DFT results

HSE12s predicts that Ba2MgCu3As4 [P-4m2] has a density of states within about 0.4 eV of the Fermi energy of 0.161 states/eV per atom. r2SCAN+rVV10 gives a substitutional Fe impurity at the Mn site in Mn2IrN [P-6m2] (site fraction 1/18) a density of states within about 0.4 eV of the Fermi energy of 0.999 states/eV per atom. TM gives Hf2Ir2CoNiAl2 [P-4m2] a density of states within about 0.4 eV of the Fermi energy of 0.440 states/eV per atom, a spin polarization near the Fermi level of 28.20 % and a highest spin magnetic moment among all atomic sites of 1.201 μ_B. LDA predicts that CdO (cadmium oxide) [P3221] (lattice fixed to that of HgO) has a density of states within about 0.4 eV of the Fermi energy of 0.220 states/eV per atom. rVV10+SOC gives Sn3TiS7Te [P3m1] a density of states within about 0.4 eV of the Fermi energy of 0.225 states/eV per atom. PBEsol gives PtF2 [Pa-3] a density of states within about 0.4 eV of the Fermi energy of 0.650 states/eV per atom. r2SCAN predicts that Co substituting for Pt (site 3 of 5) in RuPt12Pd3 [P4/mmm] (1 in 24) has a density of states within about 0.4 eV of the Fermi energy of 1.326 states/eV per atom, a spin polarization near the Fermi level of -3.03 % and a highest spin magnetic moment among all atomic sites of 2.368 μ_B. r2SCAN+D3(BJ) gives 4Hb-TaSe2 [P63/mmc] (-2.4% uniaxial strain along [11-20], other dimensions held) a density of states within about 0.4 eV of the Fermi energy of 0.516 states/eV per atom, an energy difference ΔE with respect to the unstrained lattice of 6.741 meV per atom and a uniaxial normal stress (compression negative) of -3.949 GPa. rev-vdW-DF2 gives a neutral As vacancy (site 1 of 2) in Sc6SbAs3S2 [P-1] (36-atom host supercell) a density of states within about 0.4 eV of the Fermi energy of 0.405 states/eV per atom. TPSS predicts that KLi6IrO6 [R-3m] has a density of states within about 0.4 eV of the Fermi energy of 0.287 states/eV per atom, a spin polarization near the Fermi level of -85.52 % and a highest spin magnetic moment among all atomic sites of 1.166 μ_B. BEEF-vdW predicts that Co3Al5 [Cmmm] has a density of states within about 0.4 eV of the Fermi energy of 0.517 states/eV per atom. LDA gives a substitutional Co impurity at the Fe site (site 1 of 3) in Fe6Pt3PdNi2 [P4/mmm] (dopant: Co, 16.7%) a density of states within about 0.4 eV of the Fermi energy of 0.954 states/eV per atom, a spin polarization near the Fermi level of -45.73 %, a net spin magnetic moment per cell of 17.8 μ_B and a highest spin magnetic moment among all atomic sites of 2.726 μ_B.